[r2SCAN+rVV10 with HSE06 band edges] α-SnS, Mg replacing Sn, growth conditions giving the lowest defect formation energy: formation energy (charge 0, Fermi level at VBM) = 1.11 eV, formation energy (charge -1, Fermi level at VBM) = 2.43 eV, formation energy (charge -2, Fermi level at VBM) = 3.89 eV
[r2SCAN with HSE06 band edges] In2TeO6 in P321, #150, N replacing O, 6g site at (0.09, 0.21, 0.22), under growth conditions most favorable to the defect: formation energy (charge +2, Fermi level at VBM) = 1.51 eV, formation energy (charge 0, Fermi level at VBM) = 3.93 eV, formation energy (charge -1, Fermi level at VBM) = 6.46 eV